Crystal	Symmetry	Functional	Lattice thermal conductivity at 300 K, averaged over x, y and z [W m⁻¹ K⁻¹]	κ$_L$ (⊥ c, 300 K) [W m⁻¹ K⁻¹]	c-axis κ$_{lat}$ at 300 K [W m⁻¹ K⁻¹]	Isotopically pure lattice thermal conductivity κ$_{pure}$ at 300 K, averaged over x, y and z [W m⁻¹ K⁻¹]
ordered In$_{0.25}$Al$_{0.75}$Sb	I$\bar{4}$2m, no. 121	PET-OMat-S+D3(BJ) (machine-learned potential)	14.65	15.38	13.19	14.75